DFT results

ordered Zr0.875Ti0.125N (P4/mmm), Nb on the Zr site (site 2 of 3), substituted fraction x = 1/14 | r2SCAN meta-GGA | unit-cell parameter a: 6.417 angstrom | c-axis lattice parameter: 4.544 angstrom | avg. dopant–NN distance (6 neighbors): 2.281 angstrom | volume change per atom: -0.739 %
InGaZnO4 (P2/m), complex formed by W on the In site and a Ga vacancy, ordered alloy structure | HSE06 hybrid DFT (remark: W_In–v_Ga(0) can rearrange into a lower defect; W_In–v_Ga can rearrange into a lower defect) | total magnetic moment in charge state 0: 0 Bohr magnetons
NaLuPo2 (R-3m) | r²SCAN+rVV10 | E_above_hull: 0.0 meV per atom | E_coh: 3.85 eV per atom | density: 7.91 g/cc | formation energy E_f calculated with spin–orbit coupling (SOC): -1.087 eV per atom
Ca0.75Sr0.25MoO4 (I4_1/a), substitutionally disordered alloy | r2SCAN meta-GGA | ΔHf: -2.75 eV per atom
NpAsS (P2_1/m) | r2SCAN meta-GGA | maximum ρλ over the transport axes: 530 ×10⁻¹⁶ Ω m² | charge-current spin polarization Pj: -52 %
Ti3InS6 (P-3m1), neutral S interstitial, 30-atom cell, from the pure elements | HSE06 hybrid DFT (remark: doubtful: it includes the strain energy of another functional's geometry) | formation energy E_f: -0.22 eV
AgIn0.233Rh0.767O2 (R-3m), substitutionally disordered alloy | HSE06 hybrid DFT | energy of the lowest conduction band near the k-point (0, 0.31, 0.95) above the valence-band top: 2.51 eV
GaSe2 (P-1) | HSE06 hybrid DFT | calculated bandgap in the monolayer limit: 1.69 eV